Calculated properties

tetragonal CaAg2SnSe4 (I-42m, no. 121); PBEsol; volume: 28.4 Å³ per atom
cubic HfTiMnCo (F-43m, no. 216); r2SCAN; states at Fermi level with spin-orbit coupling: 0.33 per eV per atom; cohesive energy with spin-orbit coupling: 4.84 eV/atom
monoclinic Sr8RhCu2 (C2/m, no. 12); r2SCAN+rVV10; resistivity times mean free path along worst axis: 56.6 ×10⁻¹⁶ Ω m²; spin polarisation of current: -25 %
Ti2Pt2InBi (I-42d); r2SCAN; electrons per atom (filled shells, Ti 3d): 2.8; band centre from the valence band top (filled shells, Ti 3d): -1.64 eV; electrons per atom (filled shells, Pt 5d): 8.9; band centre from the valence band top (filled shells, Pt 5d): -3.86 eV; electrons per atom (filled shells, In 5s): 1.3; band centre from the valence band top (filled shells, In 5s): -5.89 eV
FeNbF6 (Fm-3m), +0.5% biaxial strain in the (001) plane; PBEsol; magnetic moment: 0.38 μB per atom
kesterite Ag2ZnSnTe4, +1.5% biaxial strain in the (001) plane; r2SCAN+SOC; volume: 32.5 Å³ per atom
Sr2SnO4 (Cmce), Sr vacancy; r2SCAN with HSE06 band edges; emission width at 300 K (electron capture at charge -1): 0.62 eV
monoclinic Sr6RhAu3 (P2_1/c, no. 14); r2SCAN; volume: 34.3 Å³ per atom